## Pd15AlSn4 (P4/mmm)
r²SCAN results
closest Pd–Al contact distance: 2.72 Å
first-neighbor distance r(Pd–Pd): 2.72 Å
closest Pd–Sn contact distance: 2.82 Å

## MnCr2Se2S2 (F-43m)
r²SCAN results
formation energy relative to the convex hull: 11 meV per atom
cohesive energy (E_coh): 4.02 eV atom⁻¹
calculated density: 4.53 g/cm^3